crystal, space group, functional, remark, E_f [eV/atom], experiment
perovskite CaO3Tc, -, DFT-r2SCAN, -, -2.4, -
Bi2LaMg2, P-3m1, optB86b-vdW, -, -0.5, -
hexagonal GePd2, -, DFT-PBEsol, -, -0.6, -
K6O2ClBr, Cmmm, MACE-MPA-0 (machine-learned potential), -, -1.5, -
AuBaGaSr, Amm2, DFT-r2SCAN, -, -0.6, -
Ca5Ga2Mg, I4/mcm, DFT-r2SCAN, -, -0.3, -
Ge3Sn3S4Se2, C2/m, DFT-PBEsol, -, -0.3, -
Co8Hf2ScTa, R3m, DFT-r2SCAN, -, -0.2, -
beta-AgCuO4P, -, DFT-r2SCAN, -, -1.5, -
AgScZr2, P4mm, LAK, doubtful: it includes the strain energy of another functional's geometry, 0.0, -
Cu4Sb5U2, I4/mmm, DFT-r2SCAN, -, -0.3, -
Dy2Mn3Si, R-3m, DFT-r2SCAN, -, -0.3, -
PdSc5Zn4, P4/mmm, DFT-PBEsol, -, -0.5, -
rock-salt CaSe, Fm-3m, DFT (LDA), -, -2.1, formation enthalpy = -88 kcal/mol (298 K)
Pb3Se2Te2Zn, R3m, DFT-HSE06, -, -0.5, -
Mn3Sn, P4mm, DFT-r2SCAN, -, -0.1, -
CaIrSiSr, R3m, r2SCAN+rVV10, -, -0.6, -
Mg3S2Se, C2/c, r2SCANh, -, -1.6, -
BHf2N4Zr3, C2/m, PET-MAD-S 1.6 (machine-learned potential), -, -1.7, -
Ba2Au4Ge5, Fmmm, DFT-r2SCAN, -, -0.4, -
SrCrAtO6, P312, DFT-r2SCAN, -, -1.6, -
α-AlBaCaF7, -, DFT-r2SCAN, -, -4.1, -
La3O6V, Cmc21, r2SCAN+U, -, -3.5, -
GaI, Cmcm, rev-vdW-DF2, -, -0.4, -